Computed values

Within MACE-MPA-0 (machine-learned potential), CsCoCl3 (space group P63/mmc, #194) is found to have a volume of the unit cell (Z = 2) of 283.9 Å³.